{"formula": "Co3Ag", "sg": "Pmmn", "xc": "DFT-r2SCAN", "unit cell volume [Å³]": 100.7, "number of formula units Z": 2}
{"formula": "ZrNiAuIn intermetallic", "sg": "P4mm", "xc": "PET-OMat-S (machine-learned potential)", "unit cell volume (Z = 1) [Å³]": 74.86}
{"formula": "tantalum niobium oxide TaNbO5", "sg": "Cm", "xc": "SevenNet-l3i5 (machine-learned potential)", "unit cell volume (14 atoms) [Å³]": 201.7, "volume per atom [Å³]": 14.41}
{"formula": "Nb4Ni4SiGe3", "sg": "I4mm", "xc": "SevenNet-0 (machine-learned potential)", "unit cell volume [Å³]": 345.9, "number of formula units Z": 2}
{"formula": "Se (selenium)", "sg": "Cmcm", "xc": "BEEF-vdW", "unit cell volume (8 atoms) [Å³]": 285.8}
{"formula": "C6H9ClN2O2", "sg": "C2/c", "xc": "r2SCAN+rVV10", "unit cell volume [Å³]": 1406, "number of formula units Z": 8, "volume per atom [Å³]": 8.790}
{"formula": "NdPdGa6 intermetallic", "sg": "P4/mmm", "xc": "DFT-PBEsol", "unit cell volume (8 atoms) [Å³]": 146.6, "volume per atom [Å³]": 18.33}
{"formula": "AgCuAlInS4", "sg": "I-4", "xc": "DFT-r2SCAN", "unit cell volume [Å³]": 337.9, "number of atoms in the cell": 16}